First-principles data

| formula | symmetry | theory | remark | result |
|---|---|---|---|---|
| Pd₂LaGeSb | P4/nmm | vdW-DF3-opt1 | - | unit cell volume (10 atoms) 207.7 Å³; volume per atom 20.77 Å³ |
| Ni₃RuSi₈ | Pm3̄m | GFN1-xTB (tight binding) | - | conventional cell volume 181.9 Å³; number of formula units Z 1 |
| CaBi2 | Cmcm | r2SCAN+rVV10 | - | unit cell volume 366.6 Å³; number of formula units Z 4 |
| V₂ZrH₄ | I4₁/a | PET-OMat-S (machine-learned potential) | - | conventional cell volume (28 atoms) 234.8 Å³ |
| MoCdN₂ | P6₃/mmc | r²SCAN | - | cell volume V 90.00 Å³; number of atoms in the cell 8; volume per atom 11.25 Å³ |
| Co₆WNb | P6̄m2 | r²SCAN | - | cell volume 91.37 Å³; number of formula units Z 1 |
| TmCoB4 | Pbam | PBE | - | unit cell volume (Z = 4) 222.0 Å³ |
| ZrMgLi₂O₄ | I4̄m2 | PBEsol | - | volume of the unit cell (Z = 2) 157.7 Å³ |
| ZrGa | I41/amd | r²SCAN | - | cell volume (16 atoms) 307.2 Å³ |
| Cd3S2Te | Imm2 | PBEsol | - | unit cell volume (Z = 2) 330.3 Å³ |
| Hf₂NaK₃Se₆ | C2/m | r2SCAN+rVV10 | - | volume of the conventional unit cell (24 atoms) 635.0 Å³ |
| CuIr₂Pt | P4/mmm | PBEsol | - | unit-cell volume (Z = 1) 54.75 Å³ |
| hafnium silicate | P3̄m1 | MACE-MPA-0 (machine-learned potential) | - | volume of the conventional unit cell 274.6 Å³; number of formula units Z 2 |
| ZnCa₇F₁₆ | Fm3̄m | PBE0 | - | cell volume V (Z = 4) 1265 Å³ |
| Mo2SiGe3 | Cm | MACE-MPA-0 (machine-learned potential) | - | conventional cell volume (12 atoms) 181.0 Å³ |
| MgCsAsO₄ | R3̄ | r²SCAN | - | unit cell volume (hexagonal axes, 42 atoms) 702.2 Å³ |
| LuCsS₂O₈ | P3̄m1 | r²SCAN | - | conventional cell volume (12 atoms) 216.7 Å³ |
| MnVF₆ | R3̄ | PBEsol | not the ground state | unit cell volume (hexagonal axes, Z = 3) 332.0 Å³; volume per atom 13.83 Å³ |
| Ti4Nb2CN5 | C2/m | PBEsol | - | unit cell volume 235.5 Å³; number of atoms in the cell 24 |
| Hg₄RbCs₇Ge₄Te₁₆ | F222 | HSEsol | - | conventional cell volume 4737 Å³; number of atoms in the cell 128 |
| WAg₂Ba₂Te₅ | P1̄ | r²SCAN | - | cell volume (Z = 6) 1914 Å³ |
| ThYP₂ | R3̄m | r²SCAN | - | unit cell volume (hexagonal axes) 289.1 Å³; number of atoms in the cell 12 |
| B₂Al₂P₃Sb | R3m | PBEsol | - | cell volume (hexagonal axes, Z = 3) 399.5 Å³ |
| InAlP2 | R-3m | MACE-MPA-0 (machine-learned potential) | - | cell volume (hexagonal axes, 12 atoms) 222.6 Å³; volume per atom 18.55 Å³ |
| Mg(ClO₄)₂·2H₂O | C2/m | r2SCAN+rVV10 | - | unit cell volume (Z = 2) 363.1 Å³ |
| antifluorite rubidium oxide | - | LAK | - | cell volume 313.7 Å³; number of formula units Z 4 |
| AlGaIn₂N₄ | Pm | PBE | - | cell volume V 108.6 Å³; number of formula units Z 1; volume per atom 13.58 Å³ |
| BaSrCuAs2 | Cmc21 | PET-OMat-S (machine-learned potential) | doubtful: it relaxed to a cell whose proportions differ from the given one's by over 8% | cell volume V (20 atoms) 593.0 Å³ |
| Au₇Al | P2/m | r²SCAN | - | volume of the unit cell 137.3 Å³; number of formula units Z 1; volume per atom 17.17 Å³ |
| VLiNa₂O₄ | Fdd2 | r²SCAN | - | volume of the conventional unit cell (64 atoms) 928.0 Å³ |
| C₁₄H₁₄Cl₂N₂OHg | P1̄ | rVV10 | - | conventional cell volume 739.1 Å³; number of formula units Z 2; volume per atom 10.87 Å³ |
| Pb₂NbO₈Se₂Cl | P2₁ | optB86b-vdW | - | cell volume (Z = 2) 461.2 Å³ |